DFT results

When NaBF4 (I4_1/a) is calculated with r2SCAN, the unit cell volume (24 atoms) is 256.6 Å³.

When Mg2Si (Fm-3m) is calculated with MS2, the unit cell volume is 251.5 Å³ and the number of formula units Z is 4.

We ran r2SCAN+U+rVV10 on Co(CO3)F (Pnma) and found that its unit cell volume (24 atoms) is 242.6 Å³.

We ran PET-OMAD-S (machine-learned potential) on CdCu3S2Se2 (P3m1) and found that its unit cell volume is 160.6 Å³, its number of formula units Z is 1 and its volume per atom is 20.07 Å³.